Task: estimate the PET-OMat-S (machine-learned potential) result for Ge2 O6 Zr1 (space group C222, orthorhombic).
Answer: conventional cell volume 355.8 Å³ and number of atoms in the cell 18

Task: estimate the HSE12s+SOC result for Au1 Pd1 Si2 Sr1 (space group I-4m2, tetragonal).
Answer: cell volume V (Z = 2) 190.1 Å³

Q: What does DFT-r2SCAN give for Au1 La1 Sn2 (space group P4/nmm, tetragonal)?
A: The unit-cell volume (8 atoms) is 211.2 Å³ and the volume per atom is 26.40 Å³.

Task: estimate the DFT-PBEsol result for Ag1 Cr1 Rh2 (space group P4/mmm, tetragonal).
Answer: unit cell volume 54.97 Å³, number of formula units Z 1 and volume per atom 13.74 Å³